{"formula": "Ca3AsN", "sg": "Pnma", "case": "C on As's site, in the growth that favours it most", "xc": "r2SCAN with HSE06 band edges", "energy of formation for net charge +1 with the electron chemical potential at the VBM [eV]": 2.58, "energy of formation for net charge 0 with the electron chemical potential at the VBM [eV]": 2.69, "energy of formation for net charge -1 with the electron chemical potential at the VBM [eV]": 3.27}
{"formula": "Ag2CdGeTe2Se2", "sg": "C2", "case": "vacant Te site, Δμ at the growth limit of lowest defect ΔHf", "xc": "r2SCAN+rVV10 with HSE06 band edges", "remark": "further charges may be stable", "energy of formation for net charge 0 with the electron chemical potential at the VBM [eV]": 1.73}
{"formula": "Ba3Al3As5", "sg": "R-3c", "case": "Si on Al's site, site 36f at 0.03 0.48 0.05, in the growth that favours it most", "xc": "r2SCAN+rVV10 with HSE06 band edges", "energy of formation for net charge +1 with the electron chemical potential at the VBM [eV]": -0.33, "energy of formation for net charge -1 with the electron chemical potential at the VBM [eV]": 2.47}
{"formula": "CdS", "sg": "P63mc", "case": "Cl on S's site, site 2b at 1/3 2/3 0.44, in the growth that favours it most", "xc": "r2SCAN+rVV10 with HSE06 band edges", "energy of formation for net charge +1 with the electron chemical potential at the VBM [eV]": -1.26, "energy of formation for net charge 0 with the electron chemical potential at the VBM [eV]": 0.89}
{"formula": "kesterite Cu2ZnGeS4", "sg": "I-4", "case": "Zn vacancy, in the growth that favours it most", "xc": "r2SCAN with HSE06 band edges", "remark": "further charges may be stable", "energy of formation for net charge -1 with the electron chemical potential at the VBM [eV]": 2.15, "energy of formation for net charge -2 with the electron chemical potential at the VBM [eV]": 2.54}
{"formula": "SrCuTeF", "sg": "P4/nmm", "case": "F interstitial, Δμ at the growth limit of lowest defect ΔHf", "xc": "r2SCAN with HSE06 band edges", "energy of formation for net charge 0 with the electron chemical potential at the VBM [eV]": 2.81, "energy of formation for net charge -1 with the electron chemical potential at the VBM [eV]": 2.90}
{"formula": "cubic scandium oxide", "case": "Si on the O site, Δμ at the growth limit of lowest defect ΔHf", "xc": "r2SCAN with HSE06 band edges", "remark": "further charges may be stable", "energy of formation for net charge +4 with the electron chemical potential at the VBM [eV]": -9.63, "energy of formation for net charge +3 with the electron chemical potential at the VBM [eV]": -6.10, "energy of formation for net charge +2 with the electron chemical potential at the VBM [eV]": -2.37, "energy of formation for net charge +1 with the electron chemical potential at the VBM [eV]": 1.47, "energy of formation for net charge 0 with the electron chemical potential at the VBM [eV]": 4.90, "energy of formation for net charge -1 with the electron chemical potential at the VBM [eV]": 9.54}
{"formula": "RbAg3S2", "sg": "C2/m", "case": "Dy on Ag's site, site 4i at 0.4 0 0.35, in the growth that favours it most", "xc": "r2SCAN with HSE06 band edges", "remark": "further charges may be stable", "energy of formation for net charge +2 with the electron chemical potential at the VBM [eV]": 0.45, "energy of formation for net charge +1 with the electron chemical potential at the VBM [eV]": 1.51, "energy of formation for net charge 0 with the electron chemical potential at the VBM [eV]": 2.63}
{"formula": "DyPdBi", "sg": "F-43m", "case": "Sb on the Bi site, Δμ at the growth limit of lowest defect ΔHf", "xc": "r2SCAN with HSE06 band edges", "energy of formation for net charge 0 with the electron chemical potential at the VBM [eV]": 0.02}
{"formula": "orthorhombic yttrium tungstate", "sg": "Pbcn", "case": "Cl on the O site, Wyckoff position 8d at (0.16, 0.14, 0.21), chemical potential limit that minimizes the defect formation energy", "xc": "r2SCAN with HSE06 band edges", "energy of formation for net charge +1 with the electron chemical potential at the VBM [eV]": -1.96, "energy of formation for net charge 0 with the electron chemical potential at the VBM [eV]": 2.21, "energy of formation for net charge -1 with the electron chemical potential at the VBM [eV]": 7.46}
{"formula": "Ag4CdSi2S7", "sg": "Cc", "case": "N on S's site, site 4a at 0.24 0.18 0.85, in the growth that favours it most", "xc": "r2SCAN with HSE06 band edges", "remark": "further charges may be stable", "energy of formation for net charge -1 with the electron chemical potential at the VBM [eV]": 2.61}
{"formula": "molybdite (molybdenum trioxide)", "case": "H at an interstitial site, chemical potentials set by the host's decomposition products", "xc": "r2SCAN+rVV10 with HSE06 band edges", "remark": "further charges may be stable", "energy of formation for net charge +1 with the electron chemical potential at the VBM [eV]": -1.65, "energy of formation for net charge 0 with the electron chemical potential at the VBM [eV]": 0.48}
{"formula": "Cs2CdSn3Se8", "sg": "P212121", "case": "N on the Se site, Wyckoff site 4a, (x, y, z) = (0.02, 0.11, 0.74), atomic chemical potentials minimizing the defect formation energy", "xc": "r2SCAN+rVV10 with HSE06 band edges", "remark": "further charges may be stable", "energy of formation for net charge 0 with the electron chemical potential at the VBM [eV]": 3.46, "energy of formation for net charge -1 with the electron chemical potential at the VBM [eV]": 4.47}
{"formula": "Sr7GeN6", "sg": "Pbcn", "case": "vacant Sr site, 8d site (0.04, 0.24, 0.52), in equilibrium with the host's decomposition products", "xc": "r2SCAN with HSE06 band edges", "energy of formation for net charge +1 with the electron chemical potential at the VBM [eV]": 1.54, "energy of formation for net charge -1 with the electron chemical potential at the VBM [eV]": 4.16, "energy of formation for net charge -2 with the electron chemical potential at the VBM [eV]": 5.17}
{"formula": "α-germanium telluride", "sg": "R3m", "case": "Li on the Ge site, Δμ at the growth limit of lowest defect ΔHf", "xc": "r2SCAN+rVV10 with HSE06 band edges", "energy of formation for net charge 0 with the electron chemical potential at the VBM [eV]": 0.09, "energy of formation for net charge -1 with the electron chemical potential at the VBM [eV]": 0.09}
{"formula": "MgCd4S5", "sg": "I-4", "case": "S on Cd's site, in the growth that favours it most", "xc": "r2SCAN+rVV10 with HSE06 band edges", "energy of formation for net charge +3 with the electron chemical potential at the VBM [eV]": 1.56, "energy of formation for net charge +2 with the electron chemical potential at the VBM [eV]": 1.12, "energy of formation for net charge +1 with the electron chemical potential at the VBM [eV]": 1.41, "energy of formation for net charge 0 with the electron chemical potential at the VBM [eV]": 2.21, "energy of formation for net charge -1 with the electron chemical potential at the VBM [eV]": 3.96, "energy of formation for net charge -2 with the electron chemical potential at the VBM [eV]": 6.07}